Zr3CuPd2Al3 [P-62m] / PBEsol+DMFT / electronic specific-heat coefficient γ 12.717 mJ/(mol K²)
Cr8Co [I4/mmm], -2.4% uniaxial strain along [100] / PBEsol+DMFT / electronic specific-heat coefficient γ 50.283 mJ/(mol K²)
Ta6MoCo5 [#71] / PBEsol+DMFT (remark: not the ground state) / electronic specific-heat coefficient γ 94.85 mJ/(mol K²)
Sr3Cu2O5 [#71] / PBEsol+DMFT (remark: doubtful: the run may have ended in a false, metastable or unconverged electronic or spin state) / electronic specific-heat coefficient γ 16.39 mJ/(mol K²)
TaNb2S3Se3 [#156] / PBEsol+DMFT / electronic specific-heat coefficient γ 15.156 mJ/(mol K²)
Ti2GaSb3 [#115] / PBEsol+DMFT / electronic specific-heat coefficient γ 6.912 mJ/(mol K²)
Zr2TiGa [#123] / PBEsol+DMFT / electronic specific-heat coefficient γ 7.980 mJ/(mol K²)
ZrNbGe2Sb2 [#99] / PBEsol+DMFT / electronic specific-heat coefficient γ 4.332 mJ/(mol K²)
vanadium(IV) oxide (VO2) [#141] / PBEsol+DMFT / electronic specific-heat coefficient γ 35.49 mJ/(mol K²)
Ag2Rh3Zn [P4/mmm] / PBEsol+DMFT / electronic specific-heat coefficient γ 29.796 mJ/(mol K²)
V2Sn3S6Se4 [P3m1], +1% uniaxial strain along [11-20] / PBEsol+DMFT / electronic specific-heat coefficient γ 71.35 mJ/(mol K²)
Co4In3Ge [#123], pressurized to 10 GPa / PBEsol+DMFT / electronic specific-heat coefficient γ 19.896 mJ/(mol K²)